Calculated properties

Formula, Symmetry, Theory, Remark, Result
monoclinic AlIn2N4Sc, C2/m, r2SCAN+D3(BJ)-ATM, -, unit cell volume 178.8 Å³; number of formula units Z 2
monoclinic CoPd2Pt, Cm, EAM (force field), -, volume of the conventional unit cell (8 atoms) 110.7 Å³
cubic Ga2MgRh, Fm-3m, PBE, -, cell volume 247.7 Å³; number of atoms in the cell 16; volume per atom 15.48 Å³
tetragonal HgKRbSe, I-4m2, PBEsol+D3(BJ), -, unit cell volume 233.1 Å³; number of formula units Z 2
orthorhombic Co3FeKO12P3, Pnnm, r2SCAN+U, -, volume of the unit cell 992.0 Å³; number of atoms in the cell 80
hexagonal ThCl3 (thorium(III) chloride), P63/m, r2SCAN+rVV10, -, volume of the conventional unit cell (Z = 2) 208.9 Å³; volume per atom 26.11 Å³
cubic MnO4V2, Fd-3m, AM05, -, cell volume V 583.0 Å³; number of atoms in the cell 56
MoPSb, Cmc21, r²SCAN, -, unit cell volume 215.3 Å³; number of atoms in the cell 12
monoclinic Mn2NbO12V3, C2/m, r2SCAN+U, -, unit-cell volume 841.7 Å³; number of atoms in the cell 72; volume per atom 11.69 Å³
rhombohedral ClCsF6, R-3m, PBEsol, -, cell volume V (hexagonal axes) 433.3 Å³; number of formula units Z 3; volume per atom 18.06 Å³
monoclinic Co2Ni4Zn, C2/m, r²SCAN, -, unit cell volume 152.3 Å³; number of atoms in the cell 14
tetragonal Bi3BrO4, P4/mmm, r²SCAN, -, volume of the unit cell (Z = 1) 145.8 Å³; volume per atom 18.22 Å³
orthorhombic BiEuNaSn, Amm2, r²SCAN, -, unit cell volume 258.6 Å³; number of atoms in the cell 8
tetragonal O5SW2, P4mm, MACE-MPA-0 (machine-learned potential), doubtful: it relaxed to a cell whose proportions differ from the given one's by over 8%, cell volume 182.0 Å³; number of atoms in the cell 8
monoclinic HHgO4S, P21/c, HSE06+D3, -, unit cell volume (Z = 4) 401.8 Å³
Pt4Pd4Ga, I4/mmm, PBEsol, -, volume of the conventional unit cell 262.9 Å³; number of atoms in the cell 18